First-principles data

Within r²SCAN+rVV10, Tl3SbTe3 (R3m) is found to have a cell volume (hexagonal axes) of 744.2 Å³ and a number of formula units Z of 3.